{"formula": "cubic MgSc2S4(110) surface", "sg": "Fd-3m", "case": "top layer half a plane of S, then half a plane of Sc, half a plane of S and MgScS2, from the bulk band edges", "xc": "r²SCAN", "surface EA [eV]": 4.51}
{"formula": "orthorhombic YTaO4(100) surface", "sg": "Pmn2_1", "case": "8.9 Å film", "xc": "r²SCAN", "surface EA [eV]": 1.92}
{"formula": "hexagonal Rb2Mo3O9(SeO3)", "sg": "P6_3", "case": "(10-10) slab, top layer half a plane of O, then half a plane of O and O, from the bulk band edges", "xc": "r²SCAN", "surface EA [eV]": 4.54}
{"formula": "rhombohedral Bi6WO12(14-50) surface", "sg": "R-3", "case": "top layer 2 Bi (out of Bi6WO4), then 2 O, 2 O, Bi4WO4 (out of Bi6WO4) and 2 O, from the bulk band edges", "xc": "r²SCAN", "surface EA [eV]": 2.08}
{"formula": "GaB3N2P2", "case": "sheet, +1% uniaxial strain in its plane, at right angles to a shortest lattice vector", "xc": "r²SCAN", "remark": "doubtful", "EA [eV]": 3.42}
{"formula": "triclinic CeHf7O16(100) surface", "sg": "P-1", "case": "top layer O, then O and 2 O, from the bulk band edges", "xc": "HSE", "surface EA [eV]": 2.76}
{"formula": "hexagonal BaAgSb(10-11) surface", "sg": "P6_3/mmc", "case": "top layer half a plane of Ba, then Ag, from the bulk band edges", "xc": "r2SCAN+rVV10", "surface EA [eV]": 2.18}
{"formula": "monoclinic Sr2CdWO6(010) surface", "sg": "P2_1/c", "case": "top layer O, then O, from the bulk band edges", "xc": "HSE", "surface EA [eV]": 2.54}
{"formula": "monoclinic MgHg2Te3(010) surface", "sg": "Cc", "case": "top layer Hg2Te2, then MgHgTe2, from the bulk band edges", "xc": "HSE", "surface EA [eV]": 4.60}
{"formula": "galena (PbS)", "sg": "Fm-3m", "case": "(111) slab, top layer half a plane of Pb, then S, from the bulk band edges", "measured": "PbS (Fm-3m): surface electron affinity 4.6 eV (300 K)", "xc": "r2SCAN+rVV10", "surface EA [eV]": 3.28}
{"formula": "orthorhombic Sr2Ge(100) surface", "sg": "Pnma", "case": "top layer Sr, then Sr, from the bulk band edges", "xc": "HSE", "surface EA [eV]": 1.52}
{"formula": "Ga2SbP", "sg": "I-42d", "case": "(110) surface, ending in Ga over SbP, from the bulk band edges", "xc": "HSE", "surface EA [eV]": 3.55}
{"formula": "orthorhombic Sr2MgSb2(100) surface", "sg": "Cmc2_1", "case": "9.5 Å film", "xc": "SCAN+rVV10", "surface EA [eV]": 2.97}
{"formula": "orthorhombic BaCaSi(001) surface", "sg": "Pnma", "case": "top layer Ba, then Si, from the bulk band edges", "xc": "HSE", "surface EA [eV]": 1.64}
{"formula": "beta-Ge3N4", "sg": "P63/m", "case": "(0001) surface, 7.7 Å film", "xc": "LAK", "surface EA [eV]": 4.73}
{"formula": "pyrite-type RuSe2(100) surface", "case": "top layer Se, then Ru, from the bulk band edges", "xc": "r²SCAN", "surface EA [eV]": 4.85}